Br2Cl4Cs2Si [I4/mmm] was studied in PET-MAD-S 1.6 (machine-learned potential), where its unit-cell volume (18 atoms) equals 568.3 Å³ and its volume per atom equals 31.57 Å³.
Within PBE, Ge2MoSi2W [Amm2] is found to have a unit-cell volume (12 atoms) of 174.0 Å³ and a volume per atom of 14.50 Å³.
Within r2SCAN+U, Li4MoO5 [P-1] is found to have a unit-cell volume (20 atoms) of 175.8 Å³.
BiGe2Rb2Sb [Cm] was studied in HSE06, where its unit-cell volume (12 atoms) equals 422.9 Å³.
Li2BaCrO4 [I-42m] was studied in OFR2, where its unit-cell volume (16 atoms) equals 204.4 Å³.
Within HSE06, CdCl2O8 [Pa-3] is found to have a unit-cell volume of 624.4 Å³ and a number of formula units Z of 4.
Within r2SCAN, Rh6SbSn [Fm-3m] is found to have a unit-cell volume (Z = 4) of 483.8 Å³.
N2NbV [P-6m2] was studied in LDA, where its unit-cell volume (4 atoms) equals 37.50 Å³ and its volume per atom equals 9.374 Å³.
Within LDA, HfZn4Zr [F-43m] is found to have a unit-cell volume of 370.1 Å³, a number of formula units Z of 4 and a volume per atom of 15.42 Å³.
AlB2-type magnesium diboride was studied in HSE06+D3, where its unit-cell volume (3 atoms) equals 27.51 Å³ and its volume per atom equals 9.170 Å³.
Within r2SCAN, Cd2HfO6Sn [R3] is found to have a unit-cell volume (hexagonal axes) of 377.0 Å³, a number of atoms in the cell of 30 and a volume per atom of 12.57 Å³.
orthorhombic tridymite (silicon(IV) oxide) [C2221] was studied in rigid-ion Morse (force field), where its unit-cell volume equals 365.2 Å³, its number of formula units Z equals 8 and its volume per atom equals 15.22 Å³.
Within PBE0, BBaGaO4 [P3] is found to have a unit-cell volume (Z = 1) of 102.2 Å³.
Within PBEsol, MoN3Ta2 [P-6] is found to have a unit-cell volume of 66.22 Å³, a number of formula units Z of 1 and a volume per atom of 11.04 Å³.
Within PBEsol, AgBiCl6Fr2 [Fm-3m] is found to have a unit-cell volume (40 atoms) of 1229 Å³.
CuF6Ga [R-3] was studied in r2SCAN, where its unit-cell volume (hexagonal axes, 24 atoms) equals 266.9 Å³ and its volume per atom equals 11.12 Å³.